Calculations on TaVCoB5 (Amm2, No. 38) with DFT (r2SCAN) yield a highest magnetic moment on any atom of 0.66 Bohr magnetons, a spontaneous magnetization of 0.00 T, an absolute spin polarisation at the Fermi level of 0.0 % and a magnetic energy difference ΔE = E_other − E_FM (lowest-energy other order) of -14 meV per magnetic atom.